Calculated properties

- KRbSn2I6 (P4/mmm): PBE+D3(BJ) volume of the conventional unit cell 478.2 Å³, number of atoms in the cell 10
- IrCuAl2 (P4/mmm, no. 123): PBEsol unit cell volume 52.83 Å³, number of atoms in the cell 4
- MoO3 (R-3, no. 148): r²SCAN+U volume of the conventional unit cell (hexagonal axes) 1295 Å³, number of atoms in the cell 96
- Sr2AlOsO6 (Cmmm, no. 65): r²SCAN cell volume 464.8 Å³, number of atoms in the cell 40
- Cd5ZnSe4Te2 (Cm, no. 8): HSE06 unit cell volume 720.0 Å³, number of atoms in the cell 24
- LiGeBiS3 (P3m1, no. 156): MS2 cell volume V (Z = 1) 125.0 Å³
- TaNbFe (Imma, no. 74): MACE-MPA-0 (machine-learned potential) unit cell volume (Z = 4) 191.6 Å³
- Ru3Al2Si (Cmmm): r²SCAN unit cell volume 154.6 Å³, number of formula units Z 2
- Cs2FeAlO4 (F-43m, no. 216): r²SCAN+U unit cell volume 583.0 Å³, number of atoms in the cell 32
- Co4Al5Si3 (P-43m, no. 215): HSE06 volume of the conventional unit cell 163.7 Å³, number of atoms in the cell 12
- Na2PdAs2 (Cmcm, no. 63): r²SCAN+rVV10 conventional cell volume (20 atoms) 445.8 Å³
- Ta2MoZn (P4/mmm, no. 123): HSE06 unit cell volume 65.52 Å³, number of atoms in the cell 4